Calculated properties

Formula  Method  no-phonon line energy [eV]
OV⁰ in 3C-SiC with cap Ge+Ge+Ge at (+0.3, +0.3, +1.2)% strain  ΔSCF r²SCAN  1.110